Computed values

[r²SCAN] LiSbF6 in R-3: STH binding energy = 1.75 eV, energy of the self-trapped hole level above the valence band maximum = 4.67 eV